Within PET-OMat-S (machine-learned potential), AlIrCo2 (Immm) is found to have a cell volume V of 100.6 Å³, a number of formula units Z of 2 and a volume per atom of 12.57 Å³.
Ag3LiPd2Y6 (I4mm) was studied in DFT-PBEsol, where its cell volume V equals 536.2 Å³ and its number of atoms in the cell equals 24.
Within DFT-HSE06, AgZr2Hf (P4/mmm) is found to have a cell volume V (4 atoms) of 86.34 Å³.
HfZr3S3Se5 (Cm) was studied in HSE06+D3, where its cell volume V equals 599.0 Å³ and its number of formula units Z equals 2.
GaRbBr6 (P1) was studied in DFT-r2SCAN, where its cell volume V (Z = 1) equals 315.0 Å³.
TiBrCl2 (P1) was studied in r2SCAN+D3(BJ), where its cell volume V equals 199.6 Å³, its number of formula units Z equals 2 and its volume per atom equals 24.94 Å³.
Within DFT-r2SCAN, Sc2PbO2 (I4/mmm) is found to have a cell volume V of 174.6 Å³ and a number of formula units Z of 2.
Within MACE-MPA-0 (machine-learned potential), ordered In0.25Ga0.25Al0.5As0.5Sb0.5 (P2) is found to have a cell volume V (8 atoms) of 224.2 Å³.
Within DFT-r2SCAN, Ti6ZrHfN8 (P2/m) is found to have a cell volume V of 161.8 Å³ and a number of formula units Z of 1.
CdAsS2Br (C2/m) was studied in DFT-r2SCAN, where its cell volume V (20 atoms) equals 484.6 Å³.
CdSnSe (P3m1) was studied in DFT-HSE06, where its cell volume V (3 atoms) equals 78.48 Å³ and its volume per atom equals 26.16 Å³.
Within DFT-HSE06, CuNaS (Cmcm) is found to have a cell volume V of 216.5 Å³ and a number of formula units Z of 4.
ordered In1.5Al0.5NP (P3m1) was studied in DFT-PBEsol, where its cell volume V equals 149.2 Å³, its number of atoms in the cell equals 8 and its volume per atom equals 18.64 Å³.
HfIr2Sc (Fm-3m) was studied in DFT (LDA), where its cell volume V equals 260.7 Å³, its number of atoms in the cell equals 16 and its volume per atom equals 16.29 Å³.
Within DFT (LDA), plumbous oxide (P4/nmm) is found to have a cell volume V of 77.66 Å³ and a number of formula units Z of 2.
Within PET-OMAD-S (machine-learned potential), MgCaSe2 (R-3m) is found to have a cell volume V (hexagonal axes, 12 atoms) of 271.2 Å³.